Simulation summary

HSE06 gives Mn2TcO6 (P-31m, No. 162) a computed direct band gap of 2.38 eV, a ρ of 5.88 g/cm^3 and a ΔE vs. competing phases of 76 meV/atom.